compound & space group & functional & remark & energy of formation [eV per atom] & experimental value \\
\hline
AlHfCN & R3m & revTPSS & doubtful: it includes the strain energy of another functional's geometry & -0.95 & - \\
NbMoN2 & Pmm2 & SevenNet-0 (machine-learned potential) & - & -0.64 & - \\
MoH$_2$ & P6$_3$mc & PBE & - & 0.06 & - \\
K$_2$Cd$_2$SnAs & P4mm & r2SCAN & - & -0.38 & - \\
rutile-type ZrO$_2$ & - & rev-vdW-DF2 & - & -3.57 & ZrO2 (α, P21/c): formation enthalpy -1097.5 kJ/mol (298 K) \\
TiCuAl & F-43m & SevenNet-0 (machine-learned potential) & - & -0.19 & - \\
Rb$_2$VO$_3$ & Cmcm & r2SCAN+U & - & -2.21 & - \\
Ti$_2$Re$_4$Fe$_7$ & R-3m & LDA & - & -0.19 & - \\
delta-Pd$_2$Al$_3$ & - & r2SCAN & - & -0.80 & - \\
YBiSe3 & P21/m & PBE & - & -1.12 & - \\
ordered In$_{0.25}$Al$_{0.75}$P & P-4m2 & rSCAN & doubtful: it includes the strain energy of another functional's geometry & -0.66 & - \\
Ho2LuScS6 & R3 & r2SCAN+rVV10 & - & -2.32 & - \\